Task: estimate the PET-MAD-S 1.6 (machine-learned potential) result for AuAg (P63/mmc).
Answer: unit-cell volume (Z = 2) 84.37 Å³ and volume per atom 21.09 Å³

Q: What does SevenNet-l3i5 (machine-learned potential) give for TiAl3-type TaNi3?
A: The unit-cell volume is 98.81 Å³ and the number of atoms in the cell is 8.

Task: estimate the rev-vdW-DF2 result for HfN (P63/mmc).
Answer: unit-cell volume (Z = 2) 47.61 Å³

Task: estimate the PET-OMAD-S (machine-learned potential) result for MoN2 (P-6m2).
Answer: unit-cell volume (3 atoms) 27.88 Å³ and volume per atom 9.295 Å³

Task: estimate the PET-OMat-S (machine-learned potential) result for EuAuP (I-4m2).
Answer: unit-cell volume 270.1 Å³ and number of formula units Z 4

Task: estimate the rVV10 result for VMo3Te8 (Pm).
Answer: unit-cell volume (12 atoms) 313.6 Å³

Task: estimate the r2SCAN+rVV10 result for K9BiP4S16 (P21212).
Answer: unit-cell volume (60 atoms) 1546 Å³ and volume per atom 25.76 Å³

Task: estimate the DFT (r2SCAN) result for RbPd4As2 (R-3m).
Answer: unit-cell volume (hexagonal axes, 42 atoms) 906.4 Å³

Q: What does DFT (r2SCAN) give for Dy5Pd2Tl (I4/mcm)?
A: The unit-cell volume (Z = 4) is 816.6 Å³.

Task: estimate the SevenNet-l3i5 (machine-learned potential) result for Ni8B3C (P422).
Answer: unit-cell volume 104.4 Å³, number of formula units Z 1 and volume per atom 8.698 Å³

Task: estimate the r2SCAN+D3(BJ)+SOC result for Y4AgZn (P4/mmm).
Answer: unit-cell volume 158.7 Å³ and number of formula units Z 1

Q: What does DFT (r2SCAN) give for TcH (Fm-3m)?
A: The unit-cell volume is 64.00 Å³ and the number of formula units Z is 4.

Task: estimate the SG4 result for Fr4K2I3Cl3 (P-3m1).
Answer: unit-cell volume 559.9 Å³, number of formula units Z 1 and volume per atom 46.66 Å³

Task: estimate the DFT (r2SCAN) result for Re8RuOs (Amm2).
Answer: unit-cell volume (Z = 2) 290.0 Å³

Task: estimate the MACE-MPA-0 (machine-learned potential) result for PtAu2Zn (I-4m2).
Answer: unit-cell volume 131.7 Å³ and number of formula units Z 2

Q: What does r2SCAN+rVV10 give for Cs3Sr2Al10Ge2 (I4/mmm)?
A: The unit-cell volume (34 atoms) is 1064 Å³ and the volume per atom is 31.30 Å³.

Q: What does DFT-PBEsol give for ZrMoCSn (Pmm2)?
A: The unit-cell volume is 74.50 Å³ and the number of formula units Z is 1.

Task: estimate the r2SCAN+D3(BJ)-ATM result for Te3SeO8 (C2).
Answer: unit-cell volume 348.4 Å³, number of atoms in the cell 24 and volume per atom 14.51 Å³

Task: estimate the DFT (r2SCAN) result for Li2NiSn (F-43m).
Answer: unit-cell volume (Z = 4) 229.9 Å³

Q: What does AM05 give for PtCu2In (I-4m2)?
A: The unit-cell volume (8 atoms) is 116.5 Å³ and the volume per atom is 14.56 Å³.

Task: estimate the DFT (r2SCAN) result for Ga2Se3 (R3m).
Answer: unit-cell volume (hexagonal axes, 15 atoms) 363.2 Å³

Q: What does DFT (r2SCAN) give for TiPt5Ga (P4/mmm)?
A: The unit-cell volume is 109.8 Å³ and the number of atoms in the cell is 7.

Q: What does DFT (r2SCAN) give for Sm2Sn2O7 (Fd-3m)?
A: The unit-cell volume is 1166 Å³ and the number of formula units Z is 8.

Q: What does SevenNet-l3i5 (machine-learned potential) give for Eu2SiN2O2 (P-3m1)?
A: The unit-cell volume is 121.0 Å³ and the number of atoms in the cell is 7.